Simulation summary

r2SCAN+rVV10 predicts that orthorhombic CuYBaS3 (Cmcm) has a maximum acousto-optic figure of merit M2 for longitudinal waves of 11.72 10⁻¹⁵ s³/kg, a largest Brillouin scattering figure of merit n⁷p²/ρv of 572.7 10⁻⁹ m² s/kg, an orientation-averaged dn/dp of 12.30 10⁻³ per GPa and a largest stress-optical coefficient of 10 per TPa.